Calculated properties

[PBE] Mn2NiPd [P4/mmm, No. 123]: cell volume V (Z = 1) = 53.28 Å³
[LDA] NbNi2Si2 [I4/mmm, No. 139]: cell volume V = 123.7 Å³, number of atoms in the cell = 10
[PBE+D3(BJ)] ZrSnS2Se2 [Pm, No. 6]: cell volume V (6 atoms) = 144.2 Å³
[MACE-MPA-0 (machine-learned potential)] LaB12Sn [P4/mmm, No. 123]: cell volume V (Z = 1) = 145.6 Å³
[Stillinger-Weber (force field)] CdHgTe2 [Pmc21]: cell volume V = 270.7 Å³, number of formula units Z = 2, volume per atom = 33.84 Å³
[r²SCAN] GdCuGe [P-6m2, No. 187]: cell volume V (3 atoms) = 59.61 Å³
[r²SCAN] Ni2Pt3 [R-3m, No. 166]: cell volume V (hexagonal axes) = 208.0 Å³, number of atoms in the cell = 15
[SevenNet-l3i5 (machine-learned potential)] BaSrHfSnO6 [F-43m, No. 216]: cell volume V (40 atoms) = 575.9 Å³, volume per atom = 14.40 Å³
[PET-MAD-S 1.6 (machine-learned potential)] Na4Cd2CS2 [P4/mmm]: cell volume V (Z = 1) = 184.3 Å³
[SevenNet-0 (machine-learned potential)] ScWN3 [R3c, No. 161]: cell volume V (hexagonal axes) = 349.5 Å³, number of formula units Z = 6
[PBEsol] Ca6SnBiN2 [Fm-3m, No. 225]: cell volume V (40 atoms) = 906.9 Å³
[revPBE+D3] LuCd4O(BO3)3 [Cm, No. 8]: cell volume V (Z = 2) = 430.6 Å³, volume per atom = 11.96 Å³